Calculated properties

Sr4GeSe5 (I4) by LDA => unit cell volume 555.2 Å³, number of formula units Z 2
Pd2Co3 (C2/m) by SevenNet-0 (machine-learned potential) => unit cell volume (10 atoms) 130.2 Å³, volume per atom 13.02 Å³
GaRuCl5 (C2/c) by r2SCAN => conventional cell volume 651.3 Å³, number of atoms in the cell 28
VMnAs2 (P-3m1) by r2SCAN => cell volume V (4 atoms) 66.72 Å³
Ba3CaMg2 (P4/mmm) by PBEsol => unit cell volume 257.1 Å³, number of formula units Z 1
K2Mg[B6O7(OH)6]2·4H2O (P-1) by r2SCAN => conventional cell volume (65 atoms) 593.5 Å³
Sn3S5Se (P31m) by PET-OMAD-S+D3(BJ) (machine-learned potential) => unit-cell volume (9 atoms) 193.5 Å³
ZrZn2Ga (I4/mmm) by PET-OMAD-S (machine-learned potential) => cell volume V (Z = 2) 132.1 Å³
HfMoSn2S8 (C2/m) by PBEsol => conventional cell volume 536.0 Å³, number of formula units Z 2, volume per atom 22.33 Å³
Hf2ZrN4 (Pnma) by HSE06 => cell volume 340.5 Å³, number of formula units Z 4
V2Se5 (I4/mmm) by r2SCAN => unit-cell volume 478.2 Å³, number of formula units Z 2
Cu2ZnGeTe4 (Ama2) by PET-MAD-S 1.6 (machine-learned potential) => unit cell volume 873.0 Å³, number of atoms in the cell 32, volume per atom 27.28 Å³
ScBi (P6_3/mmc) by r²SCAN+rVV10 => unit cell volume (4 atoms) 109.1 Å³
cubic perovskite BaRuO3 (Pm-3m) by PBEsol => unit cell volume (Z = 1) 63.48 Å³
rutile GeO2 (P42/mnm) by revTPSS => volume of the unit cell 57.06 Å³, number of atoms in the cell 6, volume per atom 9.510 Å³
CuWF8 (P-1) by r²SCAN+rVV10 => cell volume 262.4 Å³, number of atoms in the cell 20
LiGeSe2 (P21/c) by r²SCAN+D4 => volume of the unit cell (Z = 4) 395.5 Å³, volume per atom 24.72 Å³
La2MgSb2 (P4/mbm) by r²SCAN+rVV10 => cell volume (10 atoms) 301.9 Å³
Ge4SSe3 (Pm) by vdW-DF2 => conventional cell volume 232.4 Å³, number of atoms in the cell 8
Li2TaPO6 (R3) by PBE => unit-cell volume (hexagonal axes) 272.8 Å³, number of formula units Z 3, volume per atom 9.093 Å³
PbI2 (P-62c) by PBE => unit-cell volume 759.6 Å³, number of atoms in the cell 18, volume per atom 42.20 Å³
TaW2MoB4 (Pmm2) by r2SCAN => cell volume V 84.32 Å³, number of atoms in the cell 8, volume per atom 10.54 Å³
Ba2ZnTeO6 (Fm-3m) by HSE06 => unit cell volume 539.6 Å³, number of atoms in the cell 40
Ni3AgCu2In2 (Pmm2) by PET-OMat-S (machine-learned potential) => conventional cell volume (8 atoms) 114.7 Å³
Cd4S3Te (P3m1) by PET-MAD-S 1.6 (machine-learned potential) => unit-cell volume 220.3 Å³, number of formula units Z 1
In2Ga3AlNP5 (Cm) by PET-MAD-S 1.6 (machine-learned potential) => unit cell volume 486.2 Å³, number of formula units Z 2
Rb2UBr6 (I4/mmm) by r²SCAN+rVV10 => cell volume V (18 atoms) 637.0 Å³
BeFeSi (I4mm) by WC => cell volume 57.55 Å³, number of formula units Z 2, volume per atom 9.591 Å³
ordered PdGe0.5Si0.5 (Pmc2_1) by PBEsol => unit-cell volume (8 atoms) 121.5 Å³
diamond cubic Si by AM05 => unit-cell volume 160.7 Å³, number of atoms in the cell 8
ordered In0.5Ga0.5P0.75As0.25 (Pm) by SevenNet-l3i5 (machine-learned potential) => unit cell volume (8 atoms) 194.4 Å³
BaSrCuO2Se (I4/mmm) by HSEsol => unit-cell volume 439.4 Å³, number of formula units Z 4, volume per atom 18.31 Å³